Calculated properties

Task: estimate the r2SCAN + SOC result for orthorhombic rubidium metazirconate (Cmcm).
Answer: hole-band spin splitting 0.00 meV, spin-splitting coefficient αVB 0.00 eV Å, spin splitting of the conduction band 0.00 meV and conduction-band spin-splitting constant α 0.00 eV Å